DFT results

Crystal	Case	Functional	Remark	Result
B19 MgCd	(001) surface plane, terminated by Cd over Mg	DFT-r2SCAN	-	specific surface energy 0.64 J m-2
Ti3AlC2 (0001)/Cu2GeSe3 (010)	-	r2SCAN+rVV10	this method failed a lab check: work of separation	work of separation per unit area 3.41 J m-2